DFT results

compound  symmetry  system  functional  remark  result
non-crystalline IGZO (Ga:In:Zn = 39:39:22)  -  -  r2SCAN+rVV10  a learned potential made the glass  vibrational entropy at 300 K 2.60 k_B per atom; ZPE 63.8 meV per atom
orthorhombic AgCu2Pd6V3  Cmmm  -  PBEsol+DMFT  -  γ 35.99 mJ/(mol K²)
KCuMnSe2S  Cmcm  -  r2SCAN  -  ΔE_hull 45 meV per atom; atomisation energy per atom 3.47 eV atom⁻¹; electronic density of states at the Fermi level N(E_F) 0.34 per eV per atom; γ_bare 4.86 mJ/(mol K²); crystallographic density D_x 4.44 g/cm^3
triclinic Ag2BaCl8Rh  P-1  -  r2SCAN+rVV10  -  ΔE_hull 62 meV per atom; atomisation energy per atom 3.35 eV atom⁻¹; electronic density of states at the Fermi level N(E_F) 0.36 per eV per atom; γ_bare 10.2 mJ/(mol K²); crystallographic density D_x 4.22 g/cm^3
monoclinic C4Si3V  Cm  -  PBEsol+DMFT  -  γ 16.968 mJ/(mol K²)
VSn2  Fddd  -  r2SCAN  -  vibrational entropy at 50 K 15.6 J/(mol K); vibrational entropy at 100 K 44.4 J/(mol K); vibrational entropy at 200 K 87.3 J/(mol K); vibrational entropy at 298 K 115.2 J/(mol K); vibrational entropy at 600 K 166.2 J/(mol K); vibrational entropy at 1000 K 204.3 J/(mol K)
cubic CoRuScSn  F-43m  -  r2SCAN  -  ΔE_hull 63 meV per atom; atomisation energy per atom 5.01 eV atom⁻¹; electronic density of states at the Fermi level N(E_F) 0.18 per eV per atom; γ_bare 1.72 mJ/(mol K²); crystallographic density D_x 8.63 g/cm^3; formation energy with SOC -0.428 eV atom⁻¹
rhombohedral AgBaMgPd  R3m  -  r2SCAN  -  ΔE_hull 59 meV per atom; atomisation energy per atom 3.11 eV atom⁻¹; electronic density of states at the Fermi level N(E_F) 0.34 per eV per atom; γ_bare 3.20 mJ/(mol K²); crystallographic density D_x 5.83 g/cm^3
MgIr2Ge2  P4/nmm  -  r2SCAN  -  ΔE_hull 79 meV per atom; atomisation energy per atom 5.13 eV atom⁻¹; electronic density of states at the Fermi level N(E_F) 0.31 per eV per atom; γ_bare 3.65 mJ/(mol K²); crystallographic density D_x 10.84 g/cm^3; formation energy with SOC -0.363 eV atom⁻¹
orthorhombic BaFeP2Pt  F222  uniaxial ε_[110] = -4.5%, ε_⊥ = 0  PBEsol+DMFT  -  γ 20.250 mJ/(mol K²)
monoclinic C3Mo2ScZr  Cm  -  r2SCAN  -  ΔE_hull 67 meV per atom; atomisation energy per atom 6.77 eV atom⁻¹; electronic density of states at the Fermi level N(E_F) 0.36 per eV per atom; γ_bare 5.88 mJ/(mol K²); crystallographic density D_x 6.59 g/cm^3
non-crystalline Al19.1Hf16.7Si2Zr2O40.3N19.9  -  -  r2SCAN+rVV10  a learned potential made the glass  vibrational entropy at 300 K 2.01 k_B per atom; ZPE 80.5 meV per atom
φ-Al10Mn3  -  -  r2SCAN  -  constant-pressure heat capacity at 300 K 296 J/(mol K); specific heat capacity at 300 K 0.681 J/(g K); C_el 3 J/(mol K)
hexagonal Ga3Sc5Zn  P63/mcm  -  r2SCAN  -  ΔE_hull 32 meV per atom; atomisation energy per atom 3.92 eV atom⁻¹; electronic density of states at the Fermi level N(E_F) 0.76 per eV per atom; γ_bare 16.11 mJ/(mol K²); crystallographic density D_x 4.68 g/cm^3
rhombohedral NaO3Ru  R-3c  -  PBEsol+DMFT  not the ground state  γ 29.625 mJ/(mol K²)
tetragonal HfNi4Sb4Zr2  I-42m  -  r2SCAN  -  vibrational entropy at 50 K 29 J/(mol K); vibrational entropy at 100 K 110 J/(mol K); vibrational entropy at 200 K 255 J/(mol K); vibrational entropy at 298 K 355 J/(mol K); vibrational entropy at 600 K 541 J/(mol K); vibrational entropy at 1000 K 680 J/(mol K)
CoNi2Cu2  P-3m1  -  r2SCAN  -  ΔE_hull 36 meV per atom; atomisation energy per atom 4.34 eV atom⁻¹; electronic density of states at the Fermi level N(E_F) 0.75 per eV per atom; γ_bare 8.80 mJ/(mol K²); crystallographic density D_x 9.24 g/cm^3
orthorhombic Al5Fe6Mo  Immm  -  r2SCAN  -  ΔE_hull 116 meV per atom; atomisation energy per atom 4.44 eV atom⁻¹; electronic density of states at the Fermi level N(E_F) 0.56 per eV per atom; γ_bare 16.0 mJ/(mol K²); crystallographic density D_x 6.18 g/cm^3
monoclinic As2Ba2Ni  C2/m  -  r2SCAN+rVV10  -  ΔE_hull 85 meV per atom; atomisation energy per atom 4.10 eV atom⁻¹; electronic density of states at the Fermi level N(E_F) 0.63 per eV per atom; γ_bare 7.40 mJ/(mol K²); crystallographic density D_x 5.91 g/cm^3
monoclinic FeIr2Pt  C2/m  -  r2SCAN  -  ΔE_hull 73 meV per atom; atomisation energy per atom 6.26 eV atom⁻¹; electronic density of states at the Fermi level N(E_F) 0.78 per eV per atom; γ_bare 7.32 mJ/(mol K²); crystallographic density D_x 18.77 g/cm^3; formation energy with SOC -0.107 eV atom⁻¹
Cr3CoB3  Cmcm  -  r2SCAN  -  ΔE_hull 53 meV per atom; atomisation energy per atom 5.13 eV atom⁻¹; electronic density of states at the Fermi level N(E_F) 0.50 per eV per atom; γ_bare 8.26 mJ/(mol K²); crystallographic density D_x 6.76 g/cm^3
trigonal Be3PoTe2  P3m1  -  r2SCAN+rVV10, quasi-harmonic to first order, at constant pressure, with the electrons' part, if any  -  heat capacity at constant pressure at 300 K (r2SCAN) 126.6 J/(mol K)
orthorhombic Mg3Sc5  Cmmm  -  r2SCAN  -  ΔE_hull 51 meV per atom; atomisation energy per atom 3.14 eV atom⁻¹; electronic density of states at the Fermi level N(E_F) 1.11 per eV per atom; γ_bare 20.88 mJ/(mol K²); crystallographic density D_x 2.59 g/cm^3
MgNb2Ir2  P4/mbm  -  PBEsol+DMFT  -  γ 9.915 mJ/(mol K²)